Simulation summary

Within r²SCAN, TiRhIrIn [I-4m2] is found to have a per-atom electron population of the occupied In(5s) states of 1.1, a band center ε_5s − EF of occupied In states of -7.01 eV, a per-atom electron population of the occupied In(5p) states of 2.4 and a band center ε_5p − EF of occupied In states of -3.92 eV.
Within r²SCAN, Lu5Ga3O [I4/mcm] is found to have a per-atom electron population of the occupied Lu(5d) states of 1.8, a band center ε_5d − EF of occupied Lu states of -2.66 eV, a per-atom electron population of the occupied Lu(4f) states of 14, a band center ε_4f − EF of occupied Lu states of -5.26 eV, a per-atom electron population of the occupied Ga(4s) states of 1.1 and a band center ε_4s − EF of occupied Ga states of -6.50 eV.
Within r²SCAN, MnFePt2 [Cmmm] is found to have a per-atom electron population of the occupied Mn(3d) states of 5.5, a band center ε_3d − EF of occupied Mn states of -3.07 eV, a per-atom electron population of the occupied Fe(3d) states of 6.5, a band center ε_3d − EF of occupied Fe states of -3.80 eV, a per-atom electron population of the occupied Pt(5d) states of 9.1 and a band center ε_5d − EF of occupied Pt states of -3.84 eV.
Within r2SCAN+rVV10, Rb4ScU3S8 [R-3m] is found to have a per-atom electron population of the occupied S(3p) states of 4.8 and a band center ε_3p − EF of occupied S states of -4.03 eV.
Within r2SCAN+U, ilmenite-type NiMnO3 [R-3] is found to have a per-atom electron population of the occupied Ni(3d) states of 8.2, an occupied Ni 3d band center relative to the valence band maximum of -2.47 eV, a per-atom electron population of the occupied Mn(3d) states of 4.8, an occupied Mn 3d band center relative to the valence band maximum of -3.85 eV, a per-atom electron population of the occupied O(2p) states of 5.0 and an occupied O 2p band center relative to the valence band maximum of -3.16 eV.
Within r²SCAN, Cs2Al2GeSi [P4mm] is found to have a per-atom electron population of the occupied Ge(4p) states of 3.4, a band center ε_4p − EF of occupied Ge states of -2.08 eV, a per-atom electron population of the occupied Si(3p) states of 3.4 and a band center ε_3p − EF of occupied Si states of -2.12 eV.
Ba3Eu2Si2N6 [C2/c] was studied in r²SCAN, where its per-atom electron population of the occupied Ba(5p) states equals 5.9, its occupied Ba 5p band center relative to the valence band maximum equals -13.99 eV, its per-atom electron population of the occupied Eu(5d) states equals 1.2, its occupied Eu 5d band center relative to the valence band maximum equals -3.42 eV, its per-atom electron population of the occupied Eu(4f) states equals 6.8 and its occupied Eu 4f band center relative to the valence band maximum equals -0.32 eV.
Within r²SCAN, Pd3AuSb [C2/c] is found to have a per-atom electron population of the occupied Pd(4d) states of 9.4, a band center ε_4d − EF of occupied Pd states of -2.79 eV, a per-atom electron population of the occupied Au(5d) states of 9.7, a band center ε_5d − EF of occupied Au states of -4.35 eV, a per-atom electron population of the occupied Sb(5s) states of 1.6 and a band center ε_5s − EF of occupied Sb states of -10.02 eV.
Ru2AlAs [P4/mmm] was studied in r²SCAN, where its per-atom electron population of the occupied Ru(4d) states equals 7.5, its band center ε_4d − EF of occupied Ru states equals -2.82 eV, its per-atom electron population of the occupied Al(3p) states equals 1.9, its band center ε_3p − EF of occupied Al states equals -4.63 eV, its per-atom electron population of the occupied As(4s) states equals 1.5 and its band center ε_4s − EF of occupied As states equals -12.71 eV.
Within r²SCAN, Ti10BBi6 [P-31m] is found to have a per-atom electron population of the occupied Bi(6p) states of 3.7 and a band center ε_6p − EF of occupied Bi states of -3.91 eV.
Within r²SCAN, V4GaC2Sb [P-6m2] is found to have a per-atom electron population of the occupied C(2p) states of 3.3, a band center ε_2p − EF of occupied C states of -4.48 eV, a per-atom electron population of the occupied Sb(5s) states of 1.6, a band center ε_5s − EF of occupied Sb states of -10.32 eV and a per-atom electron population of the occupied Sb(5p) states of 3.4.
Within r²SCAN, LaY3Ag4 [P4/mmm] is found to have a per-atom electron population of the occupied Ag(4d) states of 9.7 and a band center ε_4d − EF of occupied Ag states of -5.18 eV.